Computed values

crystal, symmetry, system, method, remark, result, lab value
Bi2In4Mg, Cmmm, -, r2SCAN+rVV10, -, λ at the reflectance dip 450 nm; reflectivity at the dip 66 %, -
S4Se2Sn2Zr, P3m1, at 3 gigapascals, r2SCAN+D3(BJ), without LO-TO splitting, highest-frequency Γ mode without LO–TO splitting 362 cm-1, -
FeNi4Pt4, I4/mmm, -1.6% strain applied along the [100] axis, PBEsol+DMFT, -, largest screened d-shell local moment in the paramagnetic phase 2.726 Bohr magnetons; largest equal-time local magnetic moment of any d shell 2.913 Bohr magnetons, -
Bi2Pd3, Ibam, -, DFT-HSE06, -, calculated band-gap energy (incl. SOC) 0.00 eV, -
Cu2C3N3H3I2, Cmc21, hole transport, r2SCAN+SOC, "The undoped crystal's own electrons and holes change the coefficient by 10 μV/K or more up to 10¹⁹ per cm³ at 900 K, and the second set's often at heavier doping and lower temperature too. Those values hang on the gap, and on giving electrons and holes the same relaxation time. r2SCAN usually makes a gap too narrow. HSE06 gives these bands a gap of 2.00 eV", largest ratio of power factor to scattering time at room temperature 9.9 ×10¹⁰ W/(m K² s); largest ratio of power factor to scattering time at 600 K 21 ×10¹⁰ W/(m K² s); largest ratio of power factor to scattering time at 900 K 27 ×10¹⁰ W/(m K² s), -
BiMg23Y6, Fm-3m, -, DFT-r2SCAN, -, bulk elastic modulus 44 GPa, -
As4CaLa2Zr, P2/m, -, r2SCAN+rVV10, "metallic, and in good metals electrons carry most of the heat", B/G ratio 1.62; speed of sound (longitudinal) 4.95 km/s; transverse speed of sound 2.88 km/s; Debye sound velocity vD 3.19 km/s; TD 322 K; glass limit of κ_lat 0.68 W/mK, -
Ce2HfN6Np, P21/c, -, r2SCAN shifted to the HSE06 gap, -, "calculated energy difference ΔE (absorption onset minus band gap) 0.05 eV; E_onset (direct absorption, α = 10/μm) 2.29 eV; optical absorption coefficient for vertical transitions at a wavelength of 589 nm 1.3 per μm; maximum theoretical PV efficiency for a 0.5-micrometer-thick absorber (direct absorption only) 20.3 %", -
Ga4HgInSe8, P-42m, -, optB86b-vdW, -, calculated bandgap energy 0.00 eV, -
chalcopyrite BeN2Si, -, "N-on-Si antisite defect, under the most favorable growth conditions for the defect", r2SCAN with HSE06 band edges, -, formation energy at the VBM for charge state +1 5.36 eV; formation energy at the VBM for charge state 0 8.27 eV; formation energy at the VBM for charge state -1 12.04 eV, -
C54 Al2Ru, -, "C replacing Al, under the most favorable growth conditions for the defect", r2SCAN with HSE06 band edges, further charges may be stable, defect formation energy with EF halfway between the VBM and CBM 3.62 eV, -
AuSbCl6, P-1, -, r2SCAN+rVV10 shifted to the HSE06 gap, -, "calculated energy difference ΔE (absorption onset minus band gap) 0.26 eV; E_onset (direct absorption, α = 10/μm) 2.21 eV; optical absorption coefficient for vertical transitions at a wavelength of 589 nm 0.00 per μm; maximum theoretical PV efficiency for a 0.5-micrometer-thick absorber (direct absorption only) 17.0 %", -
KCrVBr6, P-31c, -, r2SCAN+U+rVV10, -, abs(CQ) for Cr 0.843 MHz; highest ν_NQR(Cr) 0.422 MHz; Vzz(V) 0.40 ×10²¹ V/m²; EFG asymmetry parameter η at the V site 0.00; abs(CQ) for V 0.507 MHz; highest ν_NQR(V) 0.109 MHz, -
delafossite AgAlO2, R-3m, -, DFT-r2SCAN, -, elastic compliance sum S11 + S12 at 0 K 2.63 1/TPa; elastic compliance constant s13 at T = 0 K -0.34 1/TPa; elastic compliance constant s33 at T = 0 K 2.12 1/TPa, -
Cs3F7Mn, P4/mbm, wavelength: 193, "HSE06 with independent particles, at long wavelengths", -, "independent-particle refractive index n(λ → ∞) from the HSE06 band structure 1.57; static birefringence Δn (HSE06, IPA) 0.005", -
CGe3Si2, P3m1, +2.4% isotropic strain within the (11-20) plane, r2SCAN+SOC, -, "DOS within ~0.2 eV of EF 0.064 states/eV per atom; energy difference ΔE with respect to the unstrained lattice 13.62 meV atom⁻¹; average in-plane normal stress (+ tensile, − compressive) 4.823 GPa", -
PbLa2O5, Pnma, (210) surface, DFT-r2SCAN, -, surface ionization potential (IP) 5.96 eV, -
SrZn2F6, C2/m, -, DFT-PBEsol, -, modulus of rigidity (Hill average) 22.58 GPa; VRH Young's modulus 60.40 GPa; Voigt-Reuss-Hill Poisson ratio ν_VRH 0.338; longitudinal wave speed cL in a polycrystal 4.685 km/s; polycrystalline transverse sound velocity 2.320 km/s, -
AlTi, Cmcm, -, DFT-r2SCAN, -, C11 199 GPa; C12 62.6 GPa; C13 85.7 GPa; C22 240 GPa; C23 69.4 GPa; C33 225 GPa, -
CoIrMnW, Pmmm, -, DFT-r2SCAN, -, Vzz(Mn) 2.91 ×10²¹ V/m²; EFG asymmetry parameter η at the Mn site 0.53; abs(CQ) for Mn 23.3 MHz; highest ν_NQR(Mn) 6.64 MHz, -
Ni2Pd3Cu, P-3m1, "double counting: fixed, bands: pbesol, kelvin: 600", "PBEsol+DMFT at 600 K with a fixed double counting, paramagnetic", -, "DMFT bandgap Eg in the PM phase 0.0 eV; effective mass enhancement from dynamical mean-field theory 2.32; DMFT-calculated electronic heat capacity coefficient per f.u. 80.8 mJ/(mol K²); maximum persistent local moment μ_loc (one Cartesian component, paramagnetic DMFT) 0.65 Bohr magnetons; maximum DMFT instantaneous local moment √⟨m_z²⟩ 1.06 Bohr magnetons", -
Ho2O3, C2/m, -, DFT-r2SCAN, -, formation energy -3.92 eV atom⁻¹, Ho2O3 (Ia-3): formation enthalpy -450 kcal/mol
C9H7NO, P21/c, -, r2SCAN+rVV10, -, average C Bader charge 0.17 e; average H Bader charge 0.15 e; average O Bader charge -1.23 e; average N Bader charge -1.36 e, -
xenotime ErO4P, -, "Cl replacing O, under the most favorable growth conditions for the defect", r2SCAN with HSE06 band edges, -, formation energy at the VBM for charge state +1 -0.83 eV; formation energy at the VBM for charge state 0 4.10 eV; formation energy at the VBM for charge state -1 8.20 eV, -
Ag3CrFO4, P-43m, mobile electrons, r2SCAN+SOC, "The undoped crystal's own electrons and holes change the coefficient by 10 μV/K or more up to 10¹⁸ per cm³ at 900 K, and the second set's often at heavier doping and lower temperature too. Those values hang on the gap, and on giving electrons and holes the same relaxation time. r2SCAN usually makes a gap too narrow. HSE06 gives these bands a gap of 2.45 eV", Seebeck coefficient at 900 K and a carrier concentration of 1e+18 cm⁻³ -790 uV/K; Seebeck coefficient at 900 K and a carrier concentration of 1e+19 cm⁻³ -640 uV/K; Seebeck coefficient at 900 K and a carrier concentration of 1e+20 cm⁻³ -443 uV/K; Seebeck coefficient at 900 K and a carrier concentration of 1e+21 cm⁻³ -250 uV/K, -
Mg4Zn3Ga4, P2/m, -, DFT-r2SCAN, -, interband imaginary permittivity ε″ at 3 eV 12; interband imaginary permittivity ε″ at 5 eV 2.8, -
Ac2PbS4, I-42d, -, r2SCAN+rVV10, -, nearest-neighbour Ac–S distance 3.01 Å; nearest-neighbour Pb–S distance 3.03 Å, -
Ca5Ga2Pt, I4/mcm, -, DFT-r2SCAN, -, interband imaginary permittivity ε″ at 0.5 eV 64; interband imaginary permittivity ε″ at 0.75 eV 41; interband imaginary permittivity ε″ at 1 eV 35; interband imaginary permittivity ε″ at 1.25 eV 22; interband imaginary permittivity ε″ at 1.5 eV 14; interband imaginary permittivity ε″ at 2 eV 11, -
C7H18Br2N4OPdS, P-1, -, DFT-HSE06, -, calculated bandgap energy 4.16 eV, -
rock-salt BaSe, -, temperature: 600 K, r2SCAN+rVV10, -, median mean free path of heat carriers 18 nm; median velocity of the phonons responsible for heat conduction 1.8 km/s; median relaxation time τ of the heat carriers 8.9 ps, -
Ag2GeO3, P212121, "Cl replacing O, Wyckoff 4a, (x, y, z) = (0.15, 0.92, 0.96), μi fixed by the compound's decomposition products", r2SCAN with HSE06 band edges, further charges may be stable, formation energy at the VBM for charge state 0 2.40 eV, -
BiCuLa12Mg5O36Pt5, P-1, -, DFT-HSE06, -, calculated band-gap energy (incl. SOC) 1.38 eV, -